Calculated properties

| formula | symmetry | theory | reflectivity at 450 nm [%] | reflectivity at 550 nm [%] | reflectivity at 633 nm [%] | reflectivity at 650 nm [%] |
|---|---|---|---|---|---|---|
| Zr-Au-Zn compound Zr2Au4Zn3 | C2/m | DFT-r2SCAN | 52 | 53 | 56 | 56 |
| BaAg2 | I41/amd | DFT-r2SCAN | 50 | 68 | 67 | 66 |
| Ta-Ag-Al compound TaAgAl | P2_1/m | DFT-r2SCAN | 49 | 55 | 52 | 51 |
| La-Pt-Au compound La4Pt3Au | Pmm2 | DFT-r2SCAN | 43 | 37 | 43 | 45 |
| strontium platinum arsenide (SrPtAs2) | Cmcm | DFT-r2SCAN | 37 | 46 | 51 | 52 |
| La-Mg-Ag-Zn compound LaMgAg4Zn2 | R-3m | DFT-r2SCAN | 56 | 70 | 74 | 75 |
| La8P3NTe4 | R-3m | r2SCAN+rVV10 | 26 | 27 | 21 | 20 |
| barium gallium germanide (BaGa3Ge) | I4mm | DFT-r2SCAN | 62 | 59 | 58 | 57 |